DFT results

Q: What does HSE06 hybrid DFT give for rhombohedral potassium niobate (space group No. 160) (-0.75% uniaxial strain along [1-100])?
A: The computed smallest direct gap is 4.397 eV.

Task: estimate the r2SCAN meta-GGA result for ordered In$_{0.5}$Ga$_{0.5}$S (space group No. 140).
Answer: formation enthalpy -0.67 eV/atom

Q: What does r2SCAN meta-GGA give for the yttrium niobium oxide Y$_{3}$NbO$_{7}$ (space group No. 20)?
A: The cell volume per atom is 13.3 Å³ per atom.

Task: estimate the SevenNet-0 (machine-learned potential) result for ZrTa$_{2}$Nb$_{3}$ intermetallic (space group No. 123).
Answer: elastic modulus C$_{11}$ 175.3 GPa, elastic modulus C$_{12}$ 132.4 GPa, elastic modulus C$_{13}$ 133.2 GPa, elastic modulus C$_{33}$ 159.4 GPa and elastic modulus C$_{44}$ -4.25 GPa

Q: What does r2SCAN meta-GGA give for Ho3Pd2Ge3 (space group Cmcm)?
A: The shear elastic modulus is 58 GPa and the Young modulus is 147 GPa.

Q: What does r2SCAN+rVV10 with HSE06 band edges give for a Sb vacancy in ordered LiBaSb$_{0.5}$As$_{0.5}$ (space group No. 187) (in the growth that favours it most) (remark: further charges may be stable)?
A: The formation energy ΔE$_{f}$ with the Fermi level at the center of the bandgap is 0.04 eV.

Task: estimate the r2SCAN+rVV10 result for Ni(001) deposited on MgAl$_{2}$O$_{4}$(001).
Answer: separation between the metal and substrate slabs 2.15 Å

Q: What does r2SCAN meta-GGA give for the (001) surface of Si11As4 (space group C2/m)?
A: The vacuum work function is 5.16 eV.